Simulation summary

At the dielectric-dependent PBE0 level, amorphous Ta2O5 on InAs (remark: a learned potential made the glass; this method failed its lab check) shows a computed electronic band gap of the insulating layer of 5.679 eV.

At the dielectric-dependent PBE0 level, La0.6P0.4O1.9 deposited on 4H-SiC (remark: a learned potential made the glass) shows a computed electronic band gap of the insulating layer of 7.24 eV.

According to dielectric-dependent PBE0, amorphous Sc2Si2O7 on GaN (remark: a learned potential made the glass) has a computed electronic band gap of the insulating layer of 7.460 eV.

According to dielectric-dependent PBE0, Ti0.7Si0.3O1.45N0.36 deposited on Si (remark: a learned potential made the glass; this method failed its lab check) has a computed electronic band gap of the insulating layer of 4.275 eV.